Computed values

Hf2MoO6 (space group P-1)
functional: the RPA on the volume (on r2SCAN's orbitals)
V_RPA: 11.07 A^3/atom

Ag6Al (space group C2/m)
functional: the RPA on the volume (on r2SCAN's orbitals)
V_RPA: 16.80 A^3/atom